Simulation summary

Compound, Symmetry, System, Functional, Remark, Result
RaSr₂PdO₅ (radium strontium palladium oxide), Immm, uniaxially strained by -0.8% along [010], PET-MAD-S 1.6 (machine-learned potential), -, cell volume per atom 16 Å^3/atom
PbBi₆O₄(PO₄)₄, P1̄, -, DFT-r2SCAN, -, second-order elastic constant C11 149 GPa; second-order elastic constant C12 25.4 GPa; second-order elastic constant C13 49.5 GPa; second-order elastic constant C22 121 GPa; second-order elastic constant C23 44.5 GPa; second-order elastic constant C33 101 GPa
ZnSiAsP, Cc, Si on Zn's site, r2SCAN with HSE06 band edges, -, charge-state transition level (2+/+) referenced to the VBM 1.23 eV; charge-state transition level (2+/+) under the CBM 0.58 eV; charge-state transition level (+/0) referenced to the VBM 1.58 eV; charge-state transition level (+/0) under the CBM 0.23 eV
Sn6STe5, P-3m1, at 3 GPa, DFT-PBEsol, without LO-TO splitting, top zone-centre optical mode 196 cm⁻¹
P-6m2 WC(10-10) on P21/c LaVO4(011), -, -, r2SCAN+rVV10, -, smallest cross-interface atomic separation 1.41 Å; dipole potential step across the interface 0.85 eV
C₄H₄BrCuO₄PS, P2₁/c, -, r2SCAN+rVV10, -, calculated E_gap 1.7 eV
Ba2Mg12Ge7, P-3, -, DFT-r2SCAN, -, principal component of the electric field gradient at the barium site -5.73 ×10²¹ V/m²; η of the EFG at Ba 0.00; unsigned quadrupole coupling constant (QCC) of Ba 32.7 MHz; highest Ba NQR frequency 16.3 MHz
AgMoF₆ (silver molybdenum fluoride), P1̄, -, DFT-HSE06, -, calculated E_gap 1.9 eV